DFT results

AuNiSn2 [#156] | DFT-PBEsol | volume of the unit cell (Z = 3): 231.8 Å³ | volume per atom: 19.31 Å³
B3N2As [#156] | DFT-r2SCAN | unit cell volume: 50.00 Å³ | number of atoms in the cell: 6
ZrV4N5 [#71] | GFN1-xTB (tight binding) (remark: doubtful: it relaxed to a cell whose proportions differ from the given one's by over 8%) | unit cell volume: 171.0 Å³ | number of atoms in the cell: 20
antiperovskite La3InO [Pm-3m] | r2SCAN+rVV10 | volume of the conventional unit cell: 129.7 Å³ | number of atoms in the cell: 5
Zn2Al3GaTe8 [#5] | DFT-r2SCAN | unit cell volume: 867.8 Å³ | number of formula units Z: 2 | volume per atom: 30.99 Å³
Ag2SrGeCl6 [#146] | DFT-PBEsol | cell volume V (hexagonal axes): 761.3 Å³ | number of formula units Z: 3
Sr2HgPd4Sb3 [#115] | PET-OMAD-S (machine-learned potential) | unit cell volume (10 atoms): 226.5 Å³
willemite-II Si3N4 | PBEsol+D3 | unit-cell volume: 269.2 Å³ | number of formula units Z: 4
C14H9Cl2NO [#4] | r2SCAN+rVV10 | volume of the conventional unit cell: 579.4 Å³ | number of formula units Z: 2 | volume per atom: 10.73 Å³
Ga2HfTaN5 [#6] | DFT-r2SCAN | unit cell volume (Z = 8): 835.2 Å³ | volume per atom: 11.60 Å³
In4NSb2As [#6] | GAM | volume of the unit cell (Z = 1): 241.0 Å³
Ba2LaN2 [#12] | vdW-DF2 | volume of the unit cell: 291.4 Å³ | number of formula units Z: 2
Pd3Cd [#166] | DFT (LDA) | unit-cell volume (hexagonal axes, 12 atoms): 181.1 Å³ | volume per atom: 15.09 Å³
Zn3TlPAs2 [#187] | PET-OMAD-S (machine-learned potential) | unit cell volume (7 atoms): 147.4 Å³ | volume per atom: 21.06 Å³
Ba2FeIr4Ge3 [#115] | DFT-r2SCAN | cell volume V: 198.1 Å³ | number of formula units Z: 1
alpha-FeP4 [P21/c] | PBE0 | unit cell volume: 427.5 Å³ | number of atoms in the cell: 30 | volume per atom: 14.25 Å³
KBeP [#194] | DFT-PBEsol | unit cell volume (6 atoms): 122.3 Å³ | volume per atom: 20.38 Å³
TlInS2-II [R-3m] | DFT-PBEsol | unit cell volume (hexagonal axes, Z = 3): 281.2 Å³
Sc2MoO6 [#136] | DFT-HSE06 | unit cell volume: 208.6 Å³ | number of atoms in the cell: 18
HfNb5N6 [#65] | DFT-PBE | cell volume (Z = 2): 263.3 Å³ | volume per atom: 10.97 Å³
ordered Ge0.5Si0.5O2 [#9] | SevenNet-l3i5 (machine-learned potential) | unit cell volume (24 atoms): 390.6 Å³
Cd3Zn2Se4Te [#8] | Stillinger-Weber (force field) | unit cell volume: 535.2 Å³ | number of formula units Z: 2
ordered GeS0.25Se0.25Te0.5 [#160] | rev-vdW-DF2 | volume of the conventional unit cell (hexagonal axes, 24 atoms): 613.3 Å³
PbAl2ZrO6 [#121] | DFT-PBEsol | cell volume (20 atoms): 206.4 Å³ | volume per atom: 10.32 Å³
Hf3Zr6Ti3Fe2Se4 [P31m] | DFT-PBEsol | cell volume V (18 atoms): 320.5 Å³
Cu3PS4 [#31] | DFT-PBEsol | unit cell volume (Z = 2): 267.6 Å³ | volume per atom: 16.73 Å³
CdTe [#181] | SevenNet-l3i5 (machine-learned potential) | unit-cell volume: 194.2 Å³ | number of formula units Z: 3
Sr2InTeO6 [#14] | DFT-r2SCAN | unit cell volume (20 atoms): 279.0 Å³
ordered Cd0.5Mg0.25Zn0.25Te [#82] | DFT-PBE | unit cell volume (16 atoms): 543.9 Å³
rock-salt SnAs [Fm-3m] | PW91 | cell volume V: 196.2 Å³ | number of atoms in the cell: 8
ScHfIn4 [#216] | AM05 | cell volume V (Z = 4): 528.3 Å³
BaMnCuAs2 [#119] | DFT-r2SCAN | unit cell volume: 221.3 Å³ | number of atoms in the cell: 10